Formula	Symmetry	Functional	ΔEf [eV/atom]
Hg4As3P5	P1	r²SCAN	0.03